With r2SCAN+D4, we obtain for rock-salt RbF (Fm-3m) a unit cell volume (8 atoms) of 177.8 Å³. With MACE-MPA-0 (machine-learned potential), we obtain for NbTiSi4C6 (Pmm2) a cell volume (Z = 1) of 138.4 Å³. With DFT (r2SCAN), we obtain for ReSiN2 (R-3m) a cell volume (hexagonal axes, 24 atoms) of 262.3 Å³. Calculations on Sc4PAsSb2 (Imma) with PET-OMat-S (machine-learned potential) yield a unit cell volume of 722.0 Å³, a number of formula units Z of 4 and a volume per atom of 22.56 Å³. With DFT (PBEsol), we obtain for CuUBa2O6 (I4/m) a unit cell volume of 290.9 Å³ and a number of formula units Z of 2. Calculations on PtFe2Ru (P4/mmm) with SevenNet-0 (machine-learned potential) (remark: not the ground state) yield a cell volume of 54.82 Å³, a number of formula units Z of 1 and a volume per atom of 13.71 Å³. With DFT (r2SCAN), we obtain for Ga6Mn2Hf3 (Pmmn) a cell volume V (22 atoms) of 363.0 Å³ and a volume per atom of 16.50 Å³. Calculations on tetragonal BaTiO3 (P4mm) with DFT (PBEsol) yield a volume of the conventional unit cell (Z = 1) of 64.06 Å³. Calculations on Ga2CuO4 (P2_1/m) with r2SCAN+U+rVV10 yield a unit cell volume (14 atoms) of 144.9 Å³. Calculations on BiRa3BO3 (P-42_1m) with r2SCAN+rVV10 yield a cell volume of 425.6 Å³, a number of formula units Z of 2 and a volume per atom of 26.60 Å³. Calculations on Pd4CuIn3 (P4/mmm) with r2SCAN+SOC yield a conventional cell volume of 130.6 Å³ and a number of formula units Z of 1. With rev-vdW-DF2, we obtain for VW2Se6 (Cm) a cell volume (Z = 2) of 363.9 Å³. With EAM (force field), we obtain for Ni9Fe (P-6m2) a volume of the conventional unit cell of 110.5 Å³ and a number of atoms in the cell of 10. Calculations on SnAu2MgO4 (Pnnm) with hybrid DFT (HSE06) yield a volume of the conventional unit cell (16 atoms) of 214.7 Å³. Calculations on Y2GeSb (Cmcm) with DFT (r2SCAN) yield a unit cell volume (16 atoms) of 423.0 Å³ and a volume per atom of 26.44 Å³. With PET-OMat-S (machine-learned potential), we obtain for Au3Bi3In2 (Pmmm) a volume of the unit cell of 199.4 Å³ and a number of atoms in the cell of 8. Calculations on Ta3SiGe5 (C2) with MACE-MPA-0 (machine-learned potential) yield a cell volume V of 285.6 Å³ and a number of formula units Z of 2. With DFT (r2SCAN), we obtain for Sc3MgNi4 (R-3m) a cell volume (hexagonal axes) of 363.1 Å³ and a number of atoms in the cell of 24. Calculations on K3HF2 (Immm) with DFT (r2SCAN) yield a unit cell volume of 237.0 Å³ and a number of formula units Z of 2. With DFT (r2SCAN), we obtain for Ti8ScLa7Sb8O48 (P312) a conventional cell volume of 954.0 Å³, a number of formula units Z of 1 and a volume per atom of 13.25 Å³. Calculations on PbTi3C2 (P6_3/mmc) with DFT (r2SCAN) yield a volume of the unit cell of 164.3 Å³, a number of atoms in the cell of 12 and a volume per atom of 13.69 Å³. Calculations on MoTa3 (P4/nmm) with optB88-vdW yield a unit cell volume of 139.5 Å³, a number of atoms in the cell of 8 and a volume per atom of 17.44 Å³. Calculations on Tl8B2Se6BrCl (Cm) with DFT (r2SCAN) yield a volume of the unit cell of 1092 Å³ and a number of atoms in the cell of 36. With DFT (r2SCAN), we obtain for Lu2CsF7 (Cmmm) a unit cell volume of 337.2 Å³ and a number of formula units Z of 2.